DFT results

Q: What does PBEsol give for rhombohedral ZnHfO3 (zinc hafnium oxide) (R3c, rhombohedral)?
A: The conventional cell volume (hexagonal axes, Z = 6) is 345.1 Å³.